formula; space group; system; functional; lowest energy found at a separation of 4.37 Å relative to the nearest-neighbor pair (charge state +2) [eV]
wurtzite AlN; P6_3mc, #186; silicon–silicon defect pair (Si_Al–Si_Al); r2SCAN; -0.26